{"formula": "K2ThSb2O6", "sg": "P-3m1", "xc": "HSE06", "theoretical band gap [eV]": 4.42}
{"formula": "LuAl3C3", "sg": "P63/mmc", "xc": "G0W0 with spin-orbit coupling", "theoretical band gap [eV]": 0.75}
{"formula": "K2GeSe4", "sg": "P21/c", "xc": "r2SCAN+rVV10", "theoretical band gap [eV]": 2.10}
{"formula": "FeMnO3", "sg": "P21/m", "case": "at 12 GPa", "xc": "r2SCAN", "remark": "doubtful: the gap is so narrow that the bands may be crossed or inverted", "theoretical band gap [eV]": 0.06}
{"formula": "Sr3VBiO8", "sg": "R3m", "xc": "HISS", "theoretical band gap [eV]": 4.53}
{"formula": "ordered GaP0.5Sb0.5", "sg": "Pmn21", "xc": "HSE06", "theoretical band gap [eV]": 0.60}
{"formula": "MnPd2", "sg": "C2/m", "xc": "HSE06", "remark": "not the ground state", "theoretical band gap [eV]": 0.00}
{"formula": "CsAgYCl5", "sg": "C2/c", "xc": "HSE06", "theoretical band gap [eV]": 4.80}
{"formula": "ordered PbSe0.8Te0.2", "sg": "I4/mmm", "xc": "PBEsol", "remark": "doubtful: the gap is so narrow that the bands may be crossed or inverted", "theoretical band gap [eV]": 0.13}
{"formula": "Sr2MgNbO6", "sg": "Fm-3m", "xc": "HSE06", "theoretical band gap [eV]": 0.00}
{"formula": "K3Ag3P2", "sg": "R-3m", "xc": "HSE06", "theoretical band gap [eV]": 1.73}
{"formula": "NpSe4Cl6", "sg": "P-1", "xc": "HSE06", "theoretical band gap [eV]": 1.88}